Calculated properties

CrRh3 (P63/mmc, no. 194) / PBEsol / unit-cell volume: 103.5 Å³ / number of atoms in the cell: 8 / volume per atom: 12.94 Å³
MgAl2 (P63/mmc, no. 194) / r2SCAN / unit-cell volume: 220.2 Å³ / number of atoms in the cell: 12
GeSc2SeTe3 (Imm2) / r2SCAN / unit-cell volume (Z = 2): 392.7 Å³
Mg16Cr7NbN24 (Pm, no. 6) / r2SCAN / unit-cell volume (Z = 1): 570.2 Å³ / volume per atom: 11.88 Å³
CoPtZn2 (P4/mmm) / r2SCAN / unit-cell volume (Z = 1): 53.24 Å³
KTlGeS3 (C2/m, no. 12) / r2SCAN+rVV10 / unit-cell volume (Z = 4): 650.2 Å³
chalcopyrite ZnSnAs2 / mBEEF / unit-cell volume: 407.7 Å³ / number of atoms in the cell: 16
PdPtTi4Sn14O40 (P-1, no. 2) / r2SCANh / unit-cell volume: 690.0 Å³ / number of atoms in the cell: 60 / volume per atom: 11.50 Å³
La2YMgO5Cl (P21/c, no. 14) / r2SCAN+rVV10 / unit-cell volume: 620.8 Å³ / number of atoms in the cell: 40
Ag5Al6 (C2/m, no. 12) / PET-OMat-S (machine-learned potential) / unit-cell volume (Z = 2): 371.6 Å³
InAlAs2 (P4/mmm, no. 123) / LDA / unit-cell volume: 81.80 Å³ / number of formula units Z: 1 / volume per atom: 20.45 Å³
Au4BC (P4/mmm, no. 123) / PET-OMat-S (machine-learned potential) / unit-cell volume: 92.32 Å³ / number of formula units Z: 1